{"formula": "In2O(PO4)", "sg": "P-1", "case": "V_{P} defect", "xc": "r²SCAN with HSE06 band edges", "transition level above valence band (+2/+1) [eV]": 0.26, "transition level below conduction band (+2/+1) [eV]": 3.09, "transition level above valence band (+1/0) [eV]": 1.13, "transition level below conduction band (+1/0) [eV]": 2.22}